First-principles data

With PBEsol, quasi-harmonic to first order, at constant pressure, with the electrons' part, if any, we obtain for L12 TmTl3 a PBEsol specific heat at constant pressure at room temperature of 104.4 J/(mol K).
Calculations on rhombohedral LuTiN2 (R-3m, no. 166) with PBEsol, quasi-harmonic to first order, at constant pressure yield a PBEsol specific heat at constant pressure at room temperature of 79.6 J/(mol K).
With PBEsol, quasi-harmonic to first order, at constant pressure, with the electrons' part, if any, we obtain for BaTaNbO6 (Pmc21) a PBEsol specific heat at constant pressure at room temperature of 177.3 J/(mol K).
Calculations on hexagonal Ca3Mg3CuTl2 (P-62m, no. 189) with PBEsol, quasi-harmonic to first order, at constant pressure, with the electrons' part, if any yield a PBEsol specific heat at constant pressure at room temperature of 225.9 J/(mol K).
Calculations on cubic Ca5Rh6Sb6 (Im-3m, no. 229) with PBEsol, quasi-harmonic to first order, at constant pressure, with the electrons' part, if any yield a PBEsol specific heat at constant pressure at room temperature of 415 J/(mol K).
With PBEsol, quasi-harmonic to first order, at constant pressure, we obtain for Ti2AlN (P63/mmc) a PBEsol specific heat at constant pressure at room temperature of 80.4 J/(mol K).
Calculations on monoclinic NaTi3N4 (C2/m, no. 12) with PBEsol, quasi-harmonic to first order, at constant pressure yield a PBEsol specific heat at constant pressure at room temperature of 154.4 J/(mol K).
With PBEsol, quasi-harmonic to first order, at constant pressure, with the electrons' part, if any, we obtain for cubic LaY3 (Pm-3m, no. 221) a PBEsol specific heat at constant pressure at room temperature of 103.2 J/(mol K).
Calculations on orthorhombic TiPt (Pnma, no. 62) with PBEsol, quasi-harmonic to first order, at constant pressure, with the electrons' part, if any (remark: relaxed again to an a axis 11% shorter than its try's) yield a PBEsol specific heat at constant pressure at room temperature of 48.6 J/(mol K).
Calculations on AuAl9 (Cmcm) with PBEsol, quasi-harmonic to first order, at constant pressure, with the electrons' part, if any yield a PBEsol specific heat at constant pressure at room temperature of 239 J/(mol K).
Calculations on trigonal ThRu2P2 (P-3m1, no. 164) with PBEsol, quasi-harmonic to first order, at constant pressure, with the electrons' part, if any yield a PBEsol specific heat at constant pressure at room temperature of 115.0 J/(mol K).
With PBEsol, quasi-harmonic to first order, at constant pressure, with the electrons' part, if any, we obtain for cubic V3P (Pm-3n, no. 223) a PBEsol specific heat at constant pressure at room temperature of 89.6 J/(mol K).